{"compound": "beta-silicon nitride", "system": "O_i center", "method": "HSE06", "remark": "shallow levels aren't counted", "q_max (most positive stable charge) [e]": 1}
{"compound": "magnesium oxide (MgO)", "system": "(B_Mg–Li_Mg) defect complex", "method": "HSE06", "remark": "shallow levels aren't counted", "q_max (most positive stable charge) [e]": 1, "most negative stable charge state [e]": -1}
{"compound": "baddeleyite-type hafnium oxide", "system": "Cu_i center", "method": "HSE06", "remark": "shallow levels aren't counted", "q_max (most positive stable charge) [e]": 3, "most negative stable charge state [e]": -1}
{"compound": "2H-tungsten disulfide", "space_group": "#194", "system": "(Re_W–V_S) defect complex", "method": "HSE06", "remark": "shallow levels aren't counted", "q_max (most positive stable charge) [e]": 1, "most negative stable charge state [e]": -1}